[r2SCAN+DMFT at 600 K with a fixed double counting] Pt3Te2 (R32): magnetic-ion contribution to the states at the poorer edge of the DMFT gap (0 if there is no gap or a wide band sets it) = 0.00 %
[PBEsol+DMFT at 600 K with a fixed double counting] PrMnRhSi₂ (praseodymium manganese rhodium silicide) (I4̄m2, #119) (remark: 4f levels left out; 4f moments left out): magnetic-ion contribution to the states at the poorer edge of the DMFT gap (0 if there is no gap or a wide band sets it) = 0.00 %, mean persistent Mn moment (DMFT) = 2.88 Bohr magnetons
[PBEsol+DMFT at 600 K] CuZn₃Ti₄N₈ (copper zinc titanium nitride) (P1, #1), double counting: following, bands: pbesol, kelvin: 600: magnetic-ion contribution to the states at the poorer edge of the DMFT gap (0 if there is no gap or a wide band sets it) = 0.00 %
[PBEsol+DMFT at 600 K with a fixed double counting] Ca₄Y₂Mn₃Al₉ intermetallic (P3̄m1, #164), double counting: fixed, bands: pbesol, kelvin: 600: magnetic-ion contribution to the states at the poorer edge of the DMFT gap (0 if there is no gap or a wide band sets it) = 0.00 %, mean persistent Mn moment (DMFT) = 3.55 Bohr magnetons
[r2SCAN+DMFT at 600 K with a fixed double counting] 211 MAX phase AlTi₂C: magnetic-ion contribution to the states at the poorer edge of the DMFT gap (0 if there is no gap or a wide band sets it) = 0.00 %
[PBEsol+DMFT at 600 K with a fixed double counting] CoTiN₂ (cobalt titanium nitride) (P3m1, #156), double counting: fixed, bands: pbesol, kelvin: 600: magnetic-ion contribution to the states at the poorer edge of the DMFT gap (0 if there is no gap or a wide band sets it) = 0.00 %
[r2SCAN+DMFT at 600 K with J = 0.44 eV and a fixed double counting] cobalt disulfide (CoS₂) (Pnnm, #58), j: 0.44, double counting: fixed, bands: r2scan, kelvin: 600: magnetic-ion contribution to the states at the poorer edge of the DMFT gap (0 if there is no gap or a wide band sets it) = 0.00 %
[r2SCAN+DMFT at 600 K with a fixed double counting] Li2CaTi3Sb2Te3 (R3m), double counting: fixed, bands: r2scan, kelvin: 600: magnetic-ion contribution to the states at the poorer edge of the DMFT gap (0 if there is no gap or a wide band sets it) = 0.00 %